Computed values

r2SCAN gives LiEuH3 in Pm-3m a one-dimensional r.m.s. amplitude of vibration of lithium atoms at 298 K of 0.100 Å, a one-dimensional r.m.s. amplitude of vibration of europium atoms at 298 K of 0.092 Å and a one-dimensional r.m.s. amplitude of vibration of hydrogen atoms at 298 K of 0.163 Å.